crystal & symmetry & functional & magnetization M [μB per atom] \\
\hline
Ta3Os & Pm-3n & DFT-r2SCAN & 0.00 \\